Crystal & Symmetry & Functional & Result \\
\hline
LaAlPbGe & P3m1 & r2SCAN meta-GGA & unit cell volume 214.9 Å³; number of atoms in the cell 8; volume per atom 26.86 Å³ \\
ZrW2S4Se2 & P-3m1 & rev-vdW-DF2 & volume of the conventional unit cell 179.8 Å³; number of formula units Z 1; volume per atom 19.98 Å³ \\
BaAsH & R3m & r2SCAN-L & cell volume V (hexagonal axes) 234.1 Å³; number of atoms in the cell 9; volume per atom 26.02 Å³ \\
CdHg$_3$F$_8$ & #6 & PBEsol+D3(BJ) & volume of the conventional unit cell 149.8 Å³; number of formula units Z 1 \\